{"compound": "rhombohedral Ba3BiFeO12Ti3", "space_group": "R3m, rhombohedral", "method": "r²SCAN+U", "cell volume V (hexagonal axes, 60 atoms) [Å³]": 782.4}
{"compound": "trigonal In2S5Te", "space_group": "P-3m1, trigonal", "method": "r²SCAN+rVV10", "volume of the conventional unit cell [Å³]": 223.6, "number of formula units Z": 1}
{"compound": "α-titanium aluminum carbide 312", "method": "revTPSS", "unit cell volume [Å³]": 150.8, "number of atoms in the cell": 12}
{"compound": "GaAl3As2Sb2", "space_group": "Pm", "method": "PET-OMAD-S+D3(BJ) (machine-learned potential)", "unit cell volume [Å³]": 199.1, "number of atoms in the cell": 8}